Calculated properties

Within GGA-PBEsol, Y2O3 in Pccn, #56 is found to have a volume of the unit cell of 288.4 Å³ and a number of formula units Z of 4.
Pb4PtS4Se in R-3m, #166 was studied in MACE-MPA-0 (machine-learned potential), where its unit cell volume (hexagonal axes, Z = 3) equals 744.2 Å³.
Within r2SCAN+rVV10, LiYMo6S8 in P-1, #2 is found to have a cell volume (16 atoms) of 278.4 Å³ and a volume per atom of 17.40 Å³.
Within GGA-PBE, LuZrPt2Au2 in Cm is found to have a unit cell volume of 227.4 Å³, a number of formula units Z of 2 and a volume per atom of 18.95 Å³.
Within GGA-PBEsol, KAgB2O4 in Cm is found to have a unit-cell volume of 242.0 Å³ and a number of atoms in the cell of 16.
PtAu4 in I4/m, #87 was studied in HSE06 hybrid DFT, where its volume of the unit cell (10 atoms) equals 170.1 Å³.
Within PET-MAD-S 1.6 (machine-learned potential), CdPbS2 in P-4m2 is found to have a unit cell volume (Z = 1) of 120.6 Å³.
Sr2SiGeH12 in R-3m was studied in GGA-PBEsol, where its cell volume (hexagonal axes) equals 463.1 Å³, its number of formula units Z equals 3 and its volume per atom equals 9.647 Å³.